- Pd12Pt3Au in P4/mmm, No. 123: r2SCAN meta-GGA plasma energy ħω_p 5.23 eV, root mean square (RMS) electron velocity on the Fermi surface 3.43 ×10⁵ m/s, electrical resistivity times electron MFP 8.10 ×10⁻¹⁶ Ω m², minimum unscreened plasma frequency 4.78 eV, maximum Drude plasma frequency 5.43 eV, ρλ along the most favorable axis 7.40 ×10⁻¹⁶ Ω m²
- MgAg2SnS4 in P-42m, No. 111, arsenic at the sulfur position, 1 out of 16: DFT (PBEsol) (remark: doubtful: the moment doesn't fit the electron count, so bands are partly filled on this k-mesh) total spin moment per cell 0.824 μ_B, maximum atom-resolved spin moment 0.206 μ_B
- W3MoO12 in I4mm, No. 107, at a pressure of 3 GPa: HSE06 hybrid DFT volume per atom 13.6 Å³ per atom
- 1L-CH/1L-zirconium diselenide: r2SCAN+rVV10 with HSE06 band edges (remark: unreliable, as it has next to no gap) conduction band lineup (CH measured from ZrSe2) 3.52 eV
- hexagonal diamond silicon in P63/mmc, No. 194, uniaxial [0001] strain of +0.5%: modified Tersoff (force field) frequency of the lowest Γ-point optical mode (negative values denote imaginary frequencies) 185.6 cm⁻¹
- BaC8 in Fddd: r2SCAN meta-GGA EFG V_zz (Ba) -22.6 ×10²¹ V/m², asymmetry parameter of the electric field gradient at Ba 0.05, Ba quadrupolar coupling magnitude 129 MHz, highest Ba NQR frequency 64.6 MHz
- P21/c lanthanum tantalate (001)/Pnnm OsAs2 (010) interface: r2SCAN+rVV10 with HSE06 band edges valence band lineup (LaTaO4 measured from OsAs2) -2.76 eV, conduction band lineup (LaTaO4 measured from OsAs2) 0.98 eV
- LaCoB3O7 in Cmme, No. 67: r2SCAN+U valence-band separation E_v1 − E_v2 within the VBM spin channel 0.03 eV
- Au7Bi2 in R-3m, No. 166: r2SCAN meta-GGA L* value 81, redness (a*) 3, CIELAB b* 3, C* value in CIELAB color space 4
- GaAl3N4 in Pm, interstitial H: r2SCAN with HSE06 band edges (+1/-1) defect level above the top of the valence band 3.03 eV, (+1/-1) defect level below the bottom of the conduction band 1.90 eV
- Zr2Nb2C3 in C2/m, No. 12: HISS DOS within ~0.2 eV of E_F 0.240 states/eV per atom
- Cs3KZn2F9 in P-3m1, No. 164: r2SCAN meta-GGA magnetic polarization J 0.046 T, spin polarisation P(E_F) -100 %